Calculated properties

Crystal & Space group & Theory & Result \\
\hline
Sc$_6$PtP$_2$Se$_3$ & C2/m, #12 & DFT (r2SCAN) & DOS(E$_F$) (with SOC) 0.54 per eV per atom \\
La$_4$PtSi$_3$ (lanthanum platinum silicide) & Pmm2, #25 & DFT (r2SCAN) & DOS(E$_F$) (with SOC) 0.61 per eV per atom; E$_{coh}$ (SOC) 5.20 eV per atom \\
Ca$_6$Sb$_3$O$_2$ & I4/mmm, #139 & r²SCAN+rVV10 & DOS(E$_F$) (with SOC) 0.39 per eV per atom \\
Pd6Au2Sb & C2/m & DFT (r2SCAN) & DOS(E$_F$) (with SOC) 0.55 per eV per atom \\
Ag4SbSe4 & C2/m & r²SCAN+rVV10 & DOS(E$_F$) (with SOC) 0.31 per eV per atom \\
intermetallic Pt$_5$Zn & Cmmm, #65 & DFT (r2SCAN) & DOS(E$_F$) (with SOC) 0.82 per eV per atom; E$_{coh}$ (SOC) 4.78 eV per atom \\
intermetallic MnRh$_{14}$Pt & P4/mmm, #123 & DFT (r2SCAN) & DOS(E$_F$) (with SOC) 1.17 per eV per atom; E$_{coh}$ (SOC) 5.19 eV per atom \\
SrSn4 & Cmcm & DFT (r2SCAN) & DOS(E$_F$) (with SOC) 0.45 per eV per atom \\
intermetallic In$_6$GaBi$_2$ & C2/m, #12 & r²SCAN+rVV10 & DOS(E$_F$) (with SOC) 0.44 per eV per atom \\
Ir$_2$MoSi (iridium molybdenum silicide) & P4/mmm, #123 & DFT (r2SCAN) & DOS(E$_F$) (with SOC) 0.25 per eV per atom \\
SbAs & C2/m, #12 & r²SCAN+rVV10 & DOS(E$_F$) (with SOC) 0.04 per eV per atom \\
UZrPN$_2$ & P3m1, #156 & DFT (r2SCAN) & DOS(E$_F$) (with SOC) 0.32 per eV per atom \\
La$_5$NiTe$_2$ (lanthanum nickel telluride) & Pbam, #55 & r²SCAN+rVV10 & DOS(E$_F$) (with SOC) 0.98 per eV per atom \\
TiTa6W2 & C2/m & DFT (r2SCAN) & DOS(E$_F$) (with SOC) 1.00 per eV per atom; E$_{coh}$ (SOC) 7.24 eV per atom \\
CeAuAl3 & I4mm & DFT (r2SCAN) & DOS(E$_F$) (with SOC) 0.77 per eV per atom \\
intermetallic Au$_2$Al$_2$Sn & I4/mmm, #139 & DFT (r2SCAN) & DOS(E$_F$) (with SOC) 0.39 per eV per atom \\
intermetallic WPd$_6$Cu & P4/mmm, #123 & DFT (r2SCAN) & DOS(E$_F$) (with SOC) 0.42 per eV per atom \\
intermetallic CoPdSn$_4$ & R-3m, #166 & DFT (r2SCAN) & DOS(E$_F$) (with SOC) 0.33 per eV per atom \\
Ca5Au5Zn2 & C2/m & DFT (r2SCAN) & DOS(E$_F$) (with SOC) 0.47 per eV per atom \\
Y$_3$Zr$_3$TaN$_8$ (yttrium zirconium tantalum nitride) & R-3m, #166 & DFT (r2SCAN) & DOS(E$_F$) (with SOC) 0.16 per eV per atom; E$_{coh}$ (SOC) 6.81 eV per atom \\
RuPd4Pt15 & P4/mmm & DFT (r2SCAN) & DOS(E$_F$) (with SOC) 1.55 per eV per atom \\
intermetallic CuAg$_2$Au$_6$ & C2/m, #12 & DFT (r2SCAN) & DOS(E$_F$) (with SOC) 0.27 per eV per atom \\
Na$_3$CrPu$_3$S$_8$ (sodium chromium plutonium sulfide) & R-3m, #166 & DFT (r2SCAN) & DOS(E$_F$) (with SOC) 0.62 per eV per atom \\
intermetallic Sc$_2$Hf$_2$Zr$_3$ & C2/m, #12 & DFT (r2SCAN) & DOS(E$_F$) (with SOC) 0.92 per eV per atom; E$_{coh}$ (SOC) 5.21 eV per atom \\
Sc2Pd9Pt & P4/mmm & DFT (r2SCAN) & DOS(E$_F$) (with SOC) 0.68 per eV per atom \\
intermetallic Ti$_2$RuPt & P4/mmm, #123 & DFT (r2SCAN) & DOS(E$_F$) (with SOC) 1.03 per eV per atom; E$_{coh}$ (SOC) 5.95 eV per atom \\
BaCaAu2Sb2 & P-3m1 & r²SCAN+rVV10 & DOS(E$_F$) (with SOC) 0.03 per eV per atom \\
EuCuSb (europium copper antimonide) & P6$_3$/mmc, #194 & DFT (r2SCAN) & DOS(E$_F$) (with SOC) 0.55 per eV per atom \\
La$_8$Ge$_3$Te$_4$S & R-3m, #166 & r²SCAN+rVV10 & DOS(E$_F$) (with SOC) 0.32 per eV per atom \\
CePdHg & P-62m & DFT (r2SCAN) & DOS(E$_F$) (with SOC) 0.91 per eV per atom \\
intermetallic Pt$_6$AlSn & P4/mmm, #123 & DFT (r2SCAN) & DOS(E$_F$) (with SOC) 0.42 per eV per atom \\
Ta$_2$CoP (tantalum cobalt phosphide) & P2$_1$/m, #11 & DFT (r2SCAN) & DOS(E$_F$) (with SOC) 0.48 per eV per atom; E$_{coh}$ (SOC) 6.43 eV per atom \\